Calculated properties

r²SCAN run on ScPt2B(10-11) slab in #180 finished: surface energy = 1.91 J/m2